Computed values

Compound & Symmetry & Functional & Interband part of Im ε(ω) at a photon energy of 0.5 eV & Interband part of Im ε(ω) at a photon energy of 0.75 eV & Interband part of Im ε(ω) at a photon energy of 1 eV & Interband part of Im ε(ω) at a photon energy of 1.25 eV & Interband part of Im ε(ω) at a photon energy of 1.5 eV & Interband part of Im ε(ω) at a photon energy of 2 eV \\
\hline
TiIrZn₃ & #11 & r²SCAN & 51 & 47 & 43 & 41 & 33 & 26 \\